Calculated properties

compound, symmetry, theory, result
Rb2TaSeCl5, I4mm, r²SCAN+rVV10, unit cell volume (Z = 2) 505.4 Å³
TlSbF6, R-3, r²SCAN, "unit cell volume (hexagonal axes, 24 atoms) 387.1 Å³"
β-cadmium diphosphide, -, r²SCAN+rVV10, unit cell volume 552.7 Å³; number of atoms in the cell 24
AgTiNbO5, P21/c, r²SCAN, unit cell volume 438.7 Å³; number of atoms in the cell 32
SrGaGeH, P3m1, r²SCAN+rVV10, unit cell volume 75.56 Å³; number of formula units Z 1
LaGeB, I41md, r²SCAN, unit cell volume 224.2 Å³; number of atoms in the cell 12
hafnium zirconium nitride HfZrN2, Pmmn, MACE-MPA-0 (machine-learned potential), unit cell volume 95.52 Å³; number of atoms in the cell 8; volume per atom 11.94 Å³
rock-salt SrS, Fm-3m, GGA-PBE, unit cell volume (Z = 4) 222.1 Å³
sodium lithium iodide Na4LiI5, Immm, HSE06, unit cell volume (20 atoms) 654.4 Å³; volume per atom 32.72 Å³
hafnium zirconium oxide HfZr3O8, R-3m, MACE-MPA-0 (machine-learned potential), unit cell volume (hexagonal axes) 406.8 Å³; number of atoms in the cell 36
Cs2CuAuCl2Br4, I4/mmm, GGA-PBEsol, unit cell volume 602.7 Å³; number of formula units Z 2
lithium aluminate, R-3m, GGA-PBE, unit cell volume (hexagonal axes) 120.6 Å³; number of formula units Z 3
VMoO4F3, Cmc21, r²SCAN+rVV10, unit cell volume 459.4 Å³; number of atoms in the cell 36; volume per atom 12.76 Å³
Ce2YbPdPt2Sn3, Amm2, r²SCAN, unit cell volume 407.3 Å³; number of formula units Z 2
aluminum arsenide, P42/mnm, SCAN+rVV10, unit cell volume 190.3 Å³; number of formula units Z 4
ilmenite-type ZnSiO3, R-3, PET-OMat-S (machine-learned potential), "unit cell volume (hexagonal axes, Z = 6) 280.3 Å³"
bismuth antimonide, R3m, PET-OMAD-S (machine-learned potential), "unit cell volume (hexagonal axes, 6 atoms) 193.6 Å³"
CoNi4, I4/mmm, SevenNet-l3i5 (machine-learned potential), unit cell volume 107.7 Å³; number of atoms in the cell 10
yttrium chromium sulfide YCrS3, Pnma, r²SCAN, unit cell volume 381.8 Å³; number of atoms in the cell 20
Cd2GeO4, Pnma, HSE06, unit cell volume 465.9 Å³; number of atoms in the cell 28
intermetallic Zr2MoPd, P4/mmm, r²SCAN+rVV10, unit cell volume 73.36 Å³; number of formula units Z 1; volume per atom 18.34 Å³
hcp Mg, P63/mmc, r²SCAN, unit cell volume 45.16 Å³; number of atoms in the cell 2
chromium vanadium oxide CrVO3, R3c, r²SCAN+rVV10, "unit cell volume (hexagonal axes, 30 atoms) 291.6 Å³; volume per atom 9.720 Å³"
Cu2HgSiS4, I-42m, PET-OMAD-S (machine-learned potential), unit cell volume (16 atoms) 299.9 Å³; volume per atom 18.74 Å³
molybdenum selenide MoSe4, P21, r²SCAN+rVV10, unit cell volume (30 atoms) 810.0 Å³
YTiO3Cl, P4/nmm, r²SCAN, unit cell volume 167.8 Å³; number of formula units Z 2
intermetallic HfNbRuZn, I4/mmm, optB86b-vdW, unit cell volume 265.8 Å³; number of formula units Z 4
PtPbSTe, R3m, MACE-MPA-0 (machine-learned potential), unit cell volume (hexagonal axes) 291.9 Å³; number of atoms in the cell 12; volume per atom 24.32 Å³
SnGePb3, Cm, r²SCAN, unit cell volume 732.5 Å³; number of formula units Z 4
Hg2GeO4, Fddd, PET-OMat-S+D3(BJ) (machine-learned potential), unit cell volume (Z = 8) 839.2 Å³
In4TeSeS2, P1, r²SCAN+D3(BJ), unit cell volume 478.7 Å³; number of formula units Z 2
rubidium thallium fluoride RbTlF2, Fd-3m, r²SCAN, unit cell volume 1405 Å³; number of atoms in the cell 64